Formula & Space group & System & Functional & Remark & Result & experiment \\
\hline
As$_3$N$_3$Ti$_2$V$_4$ & C2/c, monoclinic & - & r2SCAN & - & energy above hull 126 meV/atom; cohesive energy 5.33 eV/atom; states at Fermi level 0.42 per eV per atom; unenhanced Sommerfeld coefficient 11.8 mJ/(mol K²); density 6.43 g/cm³ & - \\
Ni4AuSn3 & P4/mmm & - & PBEsol+DMFT & - & electronic heat capacity coefficient γ 9.992 mJ/(mol K²) & - \\
In$_3$Sr$_2$Y & Cmmm, orthorhombic & - & r2SCAN & - & energy above hull 33 meV/atom; cohesive energy 3.03 eV/atom; states at Fermi level 0.49 per eV per atom; unenhanced Sommerfeld coefficient 6.90 mJ/(mol K²); density 5.46 g/cm³ & - \\
Mo$_5$W & P$\bar{3}$m1, trigonal & - & PBEsol+DMFT & - & electronic heat capacity coefficient γ 7.860 mJ/(mol K²) & - \\
Mo$_2$N$_6$Sr$_3$ & Imm2, orthorhombic & - & r2SCAN & - & vibrational entropy (50 K) 24 J/(mol K); vibrational entropy (100 K) 76 J/(mol K); vibrational entropy (200 K) 174 J/(mol K); vibrational entropy (298 K) 252 J/(mol K); vibrational entropy (600 K) 417 J/(mol K); vibrational entropy (1000 K) 550 J/(mol K) & - \\
amorphous Ge8Se50Te42 & - & - & r²SCAN+rVV10 & a learned potential made the glass & vibrational entropy at 300 K 5.62 k_B per atom; zero-point energy 21.4 meV/atom & - \\
Cr$_8$GaS$_{16}$Zn$_3$ & R3m, rhombohedral & - & r2SCAN & - & vibrational entropy (50 K) 36 J/(mol K); vibrational entropy (100 K) 160 J/(mol K); vibrational entropy (200 K) 451 J/(mol K); vibrational entropy (298 K) 680 J/(mol K); vibrational entropy (600 K) 1134 J/(mol K); vibrational entropy (1000 K) 1484 J/(mol K) & - \\
NiGaAlO4 & Imma & - & r²SCAN+U & - & vibrational entropy (50 K) 2.1 J/(mol K); vibrational entropy (100 K) 15.4 J/(mol K); vibrational entropy (200 K) 57.4 J/(mol K); vibrational entropy (298 K) 100.1 J/(mol K); vibrational entropy (600 K) 200.9 J/(mol K); vibrational entropy (1000 K) 284.2 J/(mol K) & - \\
Pd2ZnIn2 & P-3m1 & - & r2SCAN & - & energy above hull 15 meV/atom; cohesive energy 3.42 eV/atom; states at Fermi level 0.29 per eV per atom; unenhanced Sommerfeld coefficient 3.40 mJ/(mol K²); density 9.16 g/cm³ & - \\
Al$_2$Cu$_3$Zn$_2$ & R$\bar{3}$m, rhombohedral & - & r2SCAN & - & energy above hull 34 meV/atom; cohesive energy 3.27 eV/atom; states at Fermi level 0.26 per eV per atom; unenhanced Sommerfeld coefficient 4.34 mJ/(mol K²); density 6.44 g/cm³ & - \\
Ba$_2$BiGe$_3$Pd$_4$ & P$\bar{4}$m2, tetragonal & - & r2SCAN & - & energy above hull 79 meV/atom; cohesive energy 4.09 eV/atom; states at Fermi level 0.51 per eV per atom; unenhanced Sommerfeld coefficient 12.0 mJ/(mol K²); density 8.36 g/cm³; formation energy with spin-orbit coupling -0.646 eV/atom & - \\
NbPt$_2$Rh & P4/mmm, tetragonal & - & r2SCAN & - & energy above hull 29 meV/atom; cohesive energy 6.47 eV/atom; states at Fermi level 0.33 per eV per atom; unenhanced Sommerfeld coefficient 3.12 mJ/(mol K²); density 15.96 g/cm³; formation energy with spin-orbit coupling -0.649 eV/atom & - \\
Al$_3$Ni$_2$Th & P6/mmm, hexagonal & - & r2SCAN & - & energy above hull 0.0 meV/atom; cohesive energy 5.00 eV/atom; states at Fermi level 0.41 per eV per atom; unenhanced Sommerfeld coefficient 5.82 mJ/(mol K²); density 7.27 g/cm³; formation energy with spin-orbit coupling -0.673 eV/atom & Sommerfeld coefficient = 8.46 mJ/(mol K²) (Haucke compound, polycrystal, under 2% second phase, low-temperature calorimetry) \\
Ga$_5$Ge$_{10}$Se$_{85}$ glass (at.%) & - & - & r²SCAN+rVV10 & a learned potential made the glass & vibrational entropy at 300 K 5.12 k_B per atom; zero-point energy 26.0 meV/atom & - \\
CeGeIr & Pnma, orthorhombic & - & r2SCAN & - & energy above hull 0.0 meV/atom; cohesive energy 5.93 eV/atom; states at Fermi level 1.29 per eV per atom; unenhanced Sommerfeld coefficient 9.15 mJ/(mol K²); density 11.39 g/cm³; formation energy with spin-orbit coupling -0.934 eV/atom & - \\
CaMg$_5$Sb$_4$ & P$\bar{3}$m1, trigonal & - & PET-OMAD-S (machine-learned potential) & - & lowest optical phonon at the zone centre (negative if imaginary) 46.49 cm⁻¹; mean linear thermal expansion coefficient at 300 K 20.76 10⁻⁶/K; mean Grüneisen parameter at 300 K 1.777; heat capacity at constant pressure at 300 K 244.5 J/(mol K); entropy at 298.15 K 376.4 J/(mol K) & - \\
Mn4FeRh5 & P4/mmm & - & r2SCAN & - & energy above hull 6 meV/atom; cohesive energy 4.87 eV/atom; states at Fermi level 0.63 per eV per atom; unenhanced Sommerfeld coefficient 14.9 mJ/(mol K²); density 9.51 g/cm³ & - \\
TiNb2V & F-43m & (110) surface, 9.0 Å film & PBEsol+DMFT & - & electronic heat capacity coefficient γ 30.148 mJ/(mol K²) & - \\
KSmTe$_2$ & R$\bar{3}$m, rhombohedral & - & r²SCAN+rVV10 & - & vibrational entropy (50 K) 31.2 J/(mol K); vibrational entropy (100 K) 79.6 J/(mol K); vibrational entropy (200 K) 142.4 J/(mol K); vibrational entropy (298 K) 180.8 J/(mol K); vibrational entropy (600 K) 250.0 J/(mol K); vibrational entropy (1000 K) 300.8 J/(mol K) & - \\
LaSc$_2$Zr & P4/mmm, tetragonal & - & r2SCAN & - & energy above hull 88 meV/atom; cohesive energy 4.34 eV/atom; states at Fermi level 1.49 per eV per atom; unenhanced Sommerfeld coefficient 14.04 mJ/(mol K²); density 4.88 g/cm³ & - \\
antiperovskite Ba3SnO & Pm-3m & - & r²SCAN+rVV10 & - & energy above hull 0.0 meV/atom; cohesive energy 4.27 eV/atom; states at Fermi level 0.02 per eV per atom; unenhanced Sommerfeld coefficient 0.25 mJ/(mol K²); density 5.65 g/cm³; formation energy with spin-orbit coupling -1.676 eV/atom & - \\
CaGa$_4$La$_3$ & P4/mmm, tetragonal & - & r2SCAN & - & energy above hull 89 meV/atom; cohesive energy 3.74 eV/atom; states at Fermi level 0.66 per eV per atom; unenhanced Sommerfeld coefficient 12.56 mJ/(mol K²); density 5.80 g/cm³ & - \\
ZrC2N4 & Pbcn & - & PET-MAD, harmonic, on a structure that the potential relaxed and DFT didn't & - & ratio of the lowest phonon gap's upper edge to its lower (1 if there is no gap) by a learned potential 1.05; zero-point energy by a learned potential 126.6 meV per atom; vibrational entropy at 298 K by a learned potential 80.5 J/(mol K) & - \\
In$_6$LaZr & P4/mmm, tetragonal & - & r2SCAN & - & energy above hull 22 meV/atom; cohesive energy 3.45 eV/atom; states at Fermi level 0.36 per eV per atom; unenhanced Sommerfeld coefficient 6.88 mJ/(mol K²); density 7.74 g/cm³ & - \\
B$_6$Ba$_2$CdO$_{12}$ & R$\bar{3}$, rhombohedral & - & r2SCAN & - & isochoric heat capacity (50 K) 74 J/(mol K); isochoric heat capacity (100 K) 158 J/(mol K); isochoric heat capacity (200 K) 252 J/(mol K); isochoric heat capacity (298 K) 315 J/(mol K); isochoric heat capacity (600 K) 428 J/(mol K); isochoric heat capacity (1000 K) 483 J/(mol K) & - \\
Sr4FeIrO8 & Cmmm & - & r²SCAN+U & - & energy above hull 0.0 meV/atom; states at Fermi level 0.39 per eV per atom; unenhanced Sommerfeld coefficient 12.9 mJ/(mol K²); density 6.23 g/cm³ & - \\
aluminate sodalite Al$_6$Cd$_4$O$_{12}$S & - & - & r2SCAN & - & isochoric heat capacity (50 K) 80 J/(mol K); isochoric heat capacity (100 K) 182 J/(mol K); isochoric heat capacity (200 K) 320 J/(mol K); isochoric heat capacity (298 K) 407 J/(mol K); isochoric heat capacity (600 K) 515 J/(mol K); isochoric heat capacity (1000 K) 552 J/(mol K) & - \\
CV$_3$ & Pnma, orthorhombic & - & PBEsol+DMFT & - & electronic heat capacity coefficient γ 10.216 mJ/(mol K²) & - \\
BRu & P6$_3$/mmc, hexagonal & - & r2SCAN & - & energy above hull 69 meV/atom; cohesive energy 6.53 eV/atom; states at Fermi level 0.24 per eV per atom; unenhanced Sommerfeld coefficient 1.12 mJ/(mol K²); density 9.17 g/cm³ & - \\
Ag$_3$In$_2$PdZr$_2$ & P$\bar{4}$m2, tetragonal & - & PBEsol+DMFT & - & electronic heat capacity coefficient γ 5.096 mJ/(mol K²) & - \\
CoCu & Pmma & - & PBEsol+DMFT & - & electronic heat capacity coefficient γ 37.52 mJ/(mol K²) & - \\
H$_6$NiRb$_3$ & Fm$\bar{3}$m, cubic & - & PBEsol+DMFT & - & electronic heat capacity coefficient γ 8.70 mJ/(mol K²) & - \\